Calculated properties

- Ti₅N₂ [C2/c, no. 15]: r²SCAN with the coupling to phonons Sommerfeld coefficient γ in r2SCAN 11.59 mJ/(mol K²)
- CsIF2 [P63/mmc]: DFT (r2SCAN) energy above hull 0.0 meV/atom, cohesive energy 2.93 eV/atom, density 3.75 g/cm³, formation energy with spin-orbit coupling -2.011 eV/atom
- VMn₈Si₂B₉ [Cmcm, no. 63], element: Si: DFT (r2SCAN) surface energy of the lowest termination of the easiest face 1.87 J/m², work function of the lowest termination of the easiest face 4.97 eV, share of Si in the easiest face as seen from above 88 %
- Ni₃Zn₂Al [Cmmm, no. 65]: DFT-PBEsol lowest optical phonon at the zone centre (negative if imaginary) 137.3 cm⁻¹